## Cs2TeI6 (space group Fm-3m)
HSEsol results
volume: 43.8 Å³ per atom

## C18H12F4 (space group P-1), uniaxial strain ∥ [010]: +1%
HSE06+D3 results
theoretical band gap: 2.31 eV

## diaspore (AlO(OH)) (space group Pnma)
AM05 results
theoretical band gap: 5.97 eV

## BiNiNpO6 (space group P-31c)
r²SCAN+U shifted to the HSE06 gap results
refractive index at long wavelengths: 2.47
electronic permittivity: 6.09
refractive index at 589 nm: 2.66
birefringence at long wavelengths: 0.035
birefringence at 589 nm: 0.084
onset of direct absorption at 1 per μm: 1.87 eV

## Sr2Ag5Zn2 (space group P4/mmm)
r²SCAN results
field gradient Vzz (Zn): -0.76 ×10²¹ V/m²
field gradient's asymmetry (Zn): 0.00
quadrupole coupling size (Zn): 2.23 MHz
highest NQR line (Zn): 0.670 MHz

## HgZnSe2 (space group I-42d)
Stillinger-Weber (force field) results
shear modulus (Hill average): 22.60 GPa
Young's modulus (Hill average): 60.07 GPa
elastic constant C11: 81.22 GPa
elastic constant C12: 43.32 GPa
elastic constant C13: 48.24 GPa
elastic constant C33: 85.00 GPa

## RbIn5S8 (space group C2/m), In-on-Rb antisite (In_Rb)
r²SCAN with HSE06 band edges results
remark: further charges may be stable
transition level above valence band (+2/0): 1.41 eV
transition level below conduction band (+2/0): 0.92 eV

## Sr4Bi6O19 (space group I23)
r²SCAN results
electron Frohlich coupling: 1.66
electron polaron binding: 81 meV
electron polaron mass: 0.52 m_e
hole Frohlich coupling: 13.3
mean longitudinal polar phonon: 48 meV

## silver orthosilicate (space group P4_2/n), free carriers (electrons)
r²SCAN + SOC results
remark: The undoped crystal's own electrons and holes change the coefficient by 10 μV/K or more up to 10¹⁸ per cm³ at 900 K, and the second set's often at heavier doping and lower temperature too. Those values hang on the gap, and on giving electrons and holes the same relaxation time. r2SCAN usually makes a gap too narrow. HSE06 gives these bands a gap of 1.84 eV
highest power factor over relaxation time (300 K): 3.9 ×10¹⁰ W/(m K² s)
highest power factor over relaxation time (600 K): 11 ×10¹⁰ W/(m K² s)
highest power factor over relaxation time (900 K): 19 ×10¹⁰ W/(m K² s)

## double perovskite barium holmium tantalate
r²SCAN results
mean Bader basin volume (Ba): 22.9 Å³
mean Bader basin volume (Ho): 12.4 Å³
mean Bader basin volume (Ta): 8.8 Å³
mean Bader basin volume (O): 13.9 Å³

## cubic columbium carbide, -0.8% isotropic strain within the (110) plane
GGA-PBEsol results
density of states within about 0.2 eV of the Fermi level: 0.356 states/eV per atom
mean Fermi velocity: 8.218 10⁵ m/s
energy relative to the unstrained cell: 2.838 meV/atom
mean in-plane stress, positive in tension: -5.382 GPa

## SrPdCuAs2 (space group P4/nmm)
r²SCAN results
absorption of a small sphere in water (400 to 700 nm): 24 μm²/μm³
absorption of a small sphere in water (700 to 1350 nm): 7.7 μm²/μm³

## ScAg7 (space group Fm-3m)
r²SCAN results
reflectance (450 nm): 73 %
reflectance (550 nm): 66 %
reflectance (633 nm): 66 %
reflectance (650 nm): 67 %

## PtP2O6 (space group Pmna), interstitial O (O_i), at the chemical potential limit most favorable to the defect
r²SCAN with HSE06 band edges results
remark: further charges may be stable
formation energy with Fermi level in mid gap: 1.74 eV

## half-Heusler CaAuBi
PBEsol + SOC results
electron phonon coupling lambda: 0.08
three lowest branches share of lambda: 40 %
superconducting temperature: 0.00 K
superconducting temperature anisotropic: 0.00 K
Sommerfeld coefficient with phonon enhancement: 0.74 mJ/(K² mol of formula units)
states of both spins at Fermi level: 0.10 per eV per atom

## Cu2Ga2TeS3 (space group C2), N-on-S substitution (N_S), site multiplicity 2, Wyckoff letter b, coordinates 0, 0.78, 0.5
r²SCAN with HSE06 band edges results
transition level above valence band (0/-1): 0.05 eV
transition level below conduction band (0/-1): 1.72 eV

## MgNi2O4 (space group P-1)
HSE results
sizes of the largest moments within atomic spheres (Ni): 1.67 μB
sizes of the largest moments within atomic spheres (O): 0.12 μB

## TaTeS3 (space group Ama2)
HSE results
volume: 27.1 Å³ per atom

## TiCu2Si2 (space group I4/mmm)
r²SCAN results
bulk modulus: 151 GPa

## cupric metaphosphate (space group C2/c)
r²SCAN results
shear modulus: 13.4 GPa
Young's modulus: 35.6 GPa
Poisson ratio: 0.32
density: 2.84 g/cm³
hydrostatic bulk modulus: 32.1 GPa
universal anisotropy index: 51

## FrHO (space group Cmc21), neutral O interstitial, 36-atom cell, from the pure elements
r²SCAN results
remark: doubtful: it includes the strain energy of another functional's geometry
formation energy: 2.38 eV

## Sc3Mg2Pd2 (space group C2/m)
r²SCAN results
formation energy: -0.50 eV per atom

## RhNi4(110) surface (space group I4/m), 7.9 Å slab
HSE results
remark: doubtful: the cells may be in different spin or electronic states, so their differences needn't come from the stated change
density of states within about 0.2 eV of the Fermi level: 0.240 states/eV per atom
spin polarisation near the Fermi level: 0.87 %
largest spin moment on one atom: 1.108 μB

## ScZrN2 (space group R-3m)
r²SCAN results
mean Bader basin volume (Sc): 8.9 Å³
mean Bader basin volume (Zr): 11.2 Å³
mean Bader basin volume (N): 13.4 Å³